Computed values

ZrNi₂Zn₃ (P6/mmm)
functional: r²SCAN
volume of the unit cell (Z = 1): 83.88 Å³
volume per atom: 13.98 Å³